DFT results

## Mg2Pt3O8 [No. 12], magnesium self-interstitial, chemical potential limit: equilibrium with host decomposition phases
r2SCAN with HSE06 band edges results
remark: further charges may be stable
ΔE_f(q = +2) with the Fermi energy at the VBM: 0.92 eV
ΔE_f(q = +1) with the Fermi energy at the VBM: 2.29 eV

## AlCl5 [No. 8]
r2SCAN+rVV10 results
hole effective mass along the b axis: 0.62 m_0
m* of holes at 6° from the normal to (001): 22 m_0